DFT results

formula; space group; expt.; theory; result
FeUBr6; C2/m; -; hybrid DFT (HSE06); computed band gap 2.9 eV
Ba2MgF6; I4/mmm; -; DFT (r2SCAN); "bulk over shear modulus 1.81; longitudinal sound speed 4.77 km/s; transverse sound speed 2.69 km/s; mean sound speed 3.00 km/s; Debye temperature 363 K; minimum lattice thermal conductivity 0.94 W/(m K)"
Sr2Fe2O5; Ima2; formation enthalpy = -509.6 kcal/mol (298 K); r²SCAN+U; formation energy -2.4 eV/atom
LaScOSe2; P4/nmm; -; revPBE0; "onset of strong absorption (10 per μm) 3.474 eV; reflectance at 589 nm 20.21 %; refractive index at 589 nm 2.633; extinction coefficient at 589 nm 0.035; refractive index at 193 nm 2.234; extinction coefficient at 193 nm 1.422"